Cs4Na4PoTe3 (space group #107) was studied in SCAN+rVV10 (remark: doubtful: it includes the strain energy of another functional's geometry), where its mixing energy relative to CsNaPo and CsNaTe in the P4/nmm structure equals 0.781 meV per atom.